Formula  Space group  Theory  Remark  Result
monoclinic Ga₃AlBi₄O₁₂  P2, #3  GGA-PBEsol  -  unit cell volume (20 atoms) 273.3 Å³
tetragonal In₃CuSb₂Te₂  P4̄m2, #115  r2SCANh  -  unit-cell volume 260.4 Å³; number of atoms in the cell 8
HfZrO4  Pban  RPBE  -  unit-cell volume 141.0 Å³; number of atoms in the cell 12
hexagonal CoTiAs  P6̄2m, #189  r²SCAN  -  cell volume (Z = 3) 120.9 Å³
Ba2NpO5  C2/c  r2SCAN+U  -  unit cell volume 577.3 Å³; number of formula units Z 4; volume per atom 18.04 Å³
trigonal Bi₂Ag₃SbTe₆  P3̄m1, #164  r²SCAN  -  unit cell volume 349.9 Å³; number of formula units Z 1
tetragonal Pt₄Ru₃Fe  I4/mmm, #139  HSE  not the ground state; doubtful  unit cell volume 230.0 Å³; number of atoms in the cell 16; volume per atom 14.37 Å³
orthorhombic CdNdCsTe₃  Cmcm, #63  r2SCAN+rVV10  -  volume of the conventional unit cell 919.9 Å³; number of formula units Z 4